* MnFe2Zn4 (R-3m): r2SCAN unit cell volume (hexagonal axes, 21 atoms) 278.0 Å³
* monoclinic Ag2CdGeS3Se (Cm): HSE12s unit cell volume (16 atoms) 384.8 Å³
* Li6NAs (P-6m2): PBEsol unit-cell volume (Z = 1) 97.90 Å³, volume per atom 12.24 Å³
* orthorhombic CrCu2Pt3 (Cmmm): r2SCAN unit-cell volume 329.8 Å³, number of formula units Z 4, volume per atom 13.74 Å³
* trigonal Co3Ge2Ni5Si2 (P3m1): PET-OMat-S (machine-learned potential) unit cell volume (Z = 1) 135.2 Å³
* tetragonal AcNPd (P42/mmc): r2SCAN cell volume 119.0 Å³, number of formula units Z 2
* cubic Au3Sb4Y3 (I-43d): r²SCAN+rVV10 unit cell volume (40 atoms) 960.4 Å³
* rhombohedral Ca2LaN2 (R-3m): r²SCAN+rVV10 unit cell volume (hexagonal axes, Z = 3) 330.6 Å³, volume per atom 22.04 Å³
* rhombohedral KPS3 (R3m): r²SCAN+rVV10 cell volume V (hexagonal axes) 1257 Å³, number of formula units Z 9, volume per atom 27.94 Å³
* tetragonal FePdZr2 (P4/mmm): HSEsol (remark: doubtful) unit cell volume 70.45 Å³, number of atoms in the cell 4
* CdIn2HfO6 (P-6m2): PBE unit cell volume 144.0 Å³, number of formula units Z 1
* hexagonal N6Nb5Ta (P-62m): r2SCAN unit cell volume (12 atoms) 127.8 Å³, volume per atom 10.65 Å³